Simulation summary

r2SCAN with HSE06 band edges run on Mg2Zn3SeS4 in I-4m2, Mg vacancy (remark: further charges may be stable) finished: emission bandwidth at 300 K for electron capture by a center of charge -1 = 0.37 eV
r2SCAN with HSE06 band edges run on Mg2HgS3 in Fdd2, lithium at the mercury position finished: emission bandwidth at 300 K for electron capture by a center of charge 0 = 0.53 eV
r2SCAN with HSE06 band edges run on YAB (YAl3(BO3)4) in R32, europium at the yttrium position finished: emission FWHM at 300 K for hole capture in charge state -1 = 0.67 eV
r2SCAN with HSE06 band edges run on Ba2CaTeO6 in Fm-3m, Ca on Te's site finished: emission bandwidth at 300 K for electron capture by a center of charge -3 = 0.53 eV
r2SCAN with HSE06 band edges run on α-Sr3(PO4)2, carbon at the oxygen position, 6c lattice site at (0, 0, 0.33) in reduced coordinates (remark: further charges may be stable) finished: emission FWHM at 300 K for hole capture in charge state -1 = 0.77 eV
r2SCAN with HSE06 band edges run on Ba6SrZr(BO3)6 in R-3, beryllium at the boron position finished: emission bandwidth at 300 K for electron capture by a center of charge 0 = 0.73 eV
r2SCAN with HSE06 band edges run on MgGeP2 in I-42d, O on P's site finished: emission FWHM at 300 K for hole capture in charge state -1 = 0.38 eV
r2SCAN with HSE06 band edges run on LaBiCu2O2Se2 in P4mm, nickel at the copper position finished: emission FWHM at 300 K for hole capture in charge state 0 = 0.28 eV
r2SCAN with HSE06 band edges run on B1 CaS, sulfur monovacancy (remark: further charges may be stable) finished: emission bandwidth at 300 K for electron capture by a center of charge +2 = 0.41 eV
r2SCAN with HSE06 band edges run on K3Ge(OH)S3·H2O in P-1, hydrogen monovacancy, Wyckoff site 2i, x = 0.36, y = 0.08, z = 0.38 finished: emission bandwidth at 300 K for electron capture by a center of charge 0 = 0.55 eV
r2SCAN+rVV10 with HSE06 band edges run on MgZnSe2 in Pmn21, Mg vacancy finished: emission bandwidth at 300 K for electron capture by a center of charge -1 = 0.37 eV
r2SCAN with HSE06 band edges run on ZnInAlO4 in Cmcm, nitrogen at the oxygen position, on the 8g position, fractional coordinates 0.24, 0.51, 0.25 finished: emission bandwidth at 300 K for electron capture by a center of charge 0 = 0.62 eV
r2SCAN with HSE06 band edges run on ScInO3 in R-3, magnesium at the indium position (remark: further charges may be stable) finished: emission bandwidth at 300 K for electron capture by a center of charge 0 = 0.65 eV
r2SCAN with HSE06 band edges run on MgGa2SiN4 in I-42m, vanadium at the magnesium position finished: emission bandwidth at 300 K for electron capture by a center of charge +2 = 0.55 eV
HSE06 run on cubic Sc2O3 in Ia-3, interstitial O finished: emission bandwidth at 300 K for electron capture by a center of charge +1 = 0.87 eV
r2SCAN+rVV10 with HSE06 band edges run on BaBi2O4 in C2/m, Ni on Bi's site, site 4i at 0.43 0 0.74 finished: emission FWHM at 300 K for hole capture in charge state -1 = 0.59 eV
r2SCAN with HSE06 band edges run on Bi7Ta3O18 in P1, chlorine at the oxygen position, Wyckoff position 1a (0.12, 0.51, 0.43) finished: emission FWHM at 300 K for hole capture in charge state 0 = 0.65 eV
r2SCAN with HSE06 band edges run on α-ZnP2O6 in C2/c, fluorine at the oxygen position, 8f site, fractional coordinates 0.15, 0.26, 0.19 finished: emission FWHM at 300 K for hole capture in charge state -1 = 0.90 eV
DD-RSH-CAM run on 4H-SiC in P63mc, carbon monovacancy, Wyckoff position 2a (0, 0, 0.19) (remark: further charges may be stable) finished: emission FWHM at 300 K for hole capture in charge state +1 = 0.49 eV
r2SCAN+rVV10 with HSE06 band edges run on ZnSiSb2 in I-42d, oxygen at the antimony position (remark: further charges may be stable) finished: emission FWHM at 300 K for hole capture in charge state 0 = 0.31 eV
r2SCAN with HSE06 band edges run on Mg4TiN4 in P-1, native magnesium interstitial (remark: further charges may be stable) finished: emission FWHM at 300 K for hole capture in charge state +1 = 0.50 eV
r2SCAN with HSE06 band edges run on Ca2ZrTiSi2O10 in P-1, Nb on Ti's site (remark: further charges may be stable) finished: emission FWHM at 300 K for hole capture in charge state 0 = 0.72 eV
r2SCAN with HSE06 band edges run on ilmenite-type MgGeO3 in R-3, Mg on Ge's site (remark: further charges may be stable) finished: emission bandwidth at 300 K for electron capture by a center of charge -1 = 0.72 eV
r2SCAN with HSE06 band edges run on pyrite-type GeN2, oxygen at the nitrogen position finished: emission bandwidth at 300 K for electron capture by a center of charge 0 = 0.69 eV
r2SCAN with HSE06 band edges run on Sc6MoO12 in R-3, Mo on Sc's site (remark: further charges may be stable) finished: emission FWHM at 300 K for hole capture in charge state +2 = 0.67 eV
HSE06 run on ordered Sc0.25Ga0.75N in Cm, vanadium at the scandium position (remark: further charges may be stable) finished: emission bandwidth at 300 K for electron capture by a center of charge +2 = 0.58 eV
r2SCAN with HSE06 band edges run on β-Sr2SiO4, native oxygen interstitial (remark: further charges may be stable) finished: emission bandwidth at 300 K for electron capture by a center of charge -1 = 0.97 eV
r2SCAN with HSE06 band edges run on AgNb3O8 in Ibam, Nb on Ag's site (remark: further charges may be stable) finished: emission FWHM at 300 K for hole capture in charge state +3 = 0.59 eV
r2SCAN with HSE06 band edges run on Al3BC3 in P63cm, C on Al's site, site 4b at 1/3 2/3 0.03 finished: emission FWHM at 300 K for hole capture in charge state 0 = 0.41 eV
r2SCAN with HSE06 band edges run on diamond-cubic Ge in Fd-3m, Se on Ge's site (remark: further charges may be stable) finished: emission FWHM at 300 K for hole capture in charge state 0 = 0.18 eV
r2SCAN with HSE06 band edges run on Sr3GeO5 in P4/ncc, Sb on Ge's site finished: emission FWHM at 300 K for hole capture in charge state -1 = 0.59 eV
r2SCAN with HSE06 band edges run on KNaNdTaO5 in P4/nmm, sodium-on-potassium antisite defect finished: emission bandwidth at 300 K for electron capture by a center of charge +1 = 0.80 eV